Calculated properties

- Ni$_{2}$Pd (No. 15): GGA-PBEsol unit cell volume (Z = 4) 142.8 Å³
- Zn$_{4}$SbP$_{3}$Br$_{4}$ (No. 8): PET-OMAD-S+D3(BJ) (machine-learned potential) unit cell volume (24 atoms) 570.1 Å³
- CdNa$_{2}$Se$_{2}$ (No. 11): r2SCAN+rVV10 unit cell volume (Z = 2) 252.0 Å³
- ordered Hf$_{0.25}$Zr$_{0.75}$Bi (No. 59): r2SCAN+rVV10 unit cell volume 404.3 Å³, number of atoms in the cell 16, volume per atom 25.27 Å³
- MgF$_{2}$·4H$_{2}$O (No. 14): r2SCAN+D3 unit cell volume (Z = 2) 254.1 Å³, volume per atom 8.470 Å³
- Hg$_{4}$TeSe$_{3}$ (No. 215): Stillinger-Weber (force field) unit cell volume 235.8 Å³, number of formula units Z 1
- Al$_{5}$AuMoTa (No. 25): CHGNet 0.3.0 (machine-learned potential) (remark: doubtful: it relaxed to a cell whose proportions differ from the given one's by over 8%) unit cell volume (8 atoms) 126.7 Å³
- ScCa$_{2}$S$_{3}$ (No. 164): GGA-PBEsol unit cell volume 121.1 Å³, number of formula units Z 1
- AuRbCsCl (No. 216): PET-MAD-S 1.6+D3(BJ) (machine-learned potential) unit cell volume (16 atoms) 550.2 Å³, volume per atom 34.39 Å³
- Sn$_{2}$NiCaGe (No. 107): r2SCAN+rVV10 unit cell volume 214.5 Å³, number of formula units Z 2
- ordered In$_{0.8}$Al$_{0.2}$P (No. 160): PET-OMat-S (machine-learned potential) unit cell volume (hexagonal axes) 757.2 Å³, number of atoms in the cell 30
- PdFe$_{2}$Mn$_{3}$ (No. 156): r²SCAN (remark: not the ground state) unit cell volume (Z = 1) 85.26 Å³